crystal & symmetry & theory & result \\
\hline
MnNiSi$_4$ & P4/mmm & DFT (PBEsol) & volume of the unit cell 76.33 Å³; number of formula units Z 1 \\
Ca$_2$CrO$_4$ & I4/mmm & MACE-MPA-0 (machine-learned potential) & volume of the unit cell (14 atoms) 170.8 Å³; volume per atom 12.20 Å³ \\
ordered FeTe$_{0.75}$Se$_{0.25}$ & P1 & r²SCAN+rVV10 & volume of the unit cell 191.7 Å³; number of atoms in the cell 8 \\
NaBC & P6$_3$/mmc & SevenNet-0 (machine-learned potential) & volume of the unit cell (6 atoms) 58.49 Å³ \\
Al6N2P3As & P3m1 & WC & volume of the unit cell 206.6 Å³; number of formula units Z 1; volume per atom 17.22 Å³ \\
ScNi$_7$O$_{12}$ & Im$\bar{3}$ & DFT (r2SCAN) & volume of the unit cell 357.9 Å³; number of atoms in the cell 40 \\
CuNi5Mn2 & I4/mmm & DFT (PBEsol) & volume of the unit cell (Z = 2) 174.8 Å³; volume per atom 10.93 Å³ \\
IrRhCu$_2$ & P3m1 & DFT-LDA & volume of the unit cell (Z = 1) 50.29 Å³; volume per atom 12.57 Å³ \\